Computed values

Si2BAs (space group No. 81) by HSE06 with spin-orbit coupling => excess of the least direct gap over the band gap by HSE06 with spin-orbit coupling 0.00 eV, narrowing of HSE06's band gap by spin-orbit coupling 0.05 eV
Cu2MgTe2 (space group No. 164) by HSE06 with spin-orbit coupling => excess of the least direct gap over the band gap by HSE06 with spin-orbit coupling 0.90 eV, narrowing of HSE06's band gap by spin-orbit coupling 0.27 eV